Calculated properties

r²SCAN predicts that tetragonal NaPuMoO4(SO4) in I-4, #82 has a volume of the unit cell of 305.8 Å³ and a number of atoms in the cell of 24.
r2SCAN+D3(BJ)+SOC gives tetragonal TiNb2CN2 in I4/mmm, #139 a volume of the conventional unit cell of 126.0 Å³ and a number of atoms in the cell of 12.
GGA-PBEsol predicts that tetragonal LaCu2Zn2 in I4/mmm, #139 has a volume of the unit cell (10 atoms) of 175.8 Å³.
SOGGA predicts that rhombohedral Mg2ZnBe3As3H3 in R3, #146 has a cell volume (hexagonal axes) of 449.0 Å³ and a number of atoms in the cell of 36.